First-principles data

Crystal; Space group; System; Method; Remark; Result
amorphous Sn63Ga32Zn5 oxide; -; -; r2SCAN+rVV10; a learned potential made the glass; "specific heat capacity in the harmonic approximation at 500 K 0.480 J/(g K); specific heat capacity in the harmonic approximation at 600 K 0.496 J/(g K)"
IrO₆Sr₃; R3̄; at 300 K; DFT-r2SCAN; -; "κ_ph ∥ a 6.0 W m⁻¹ K⁻¹; lattice contribution to the b-axis thermal conductivity 6.0 W m⁻¹ K⁻¹; κ_ph ∥ c 5.0 W m⁻¹ K⁻¹"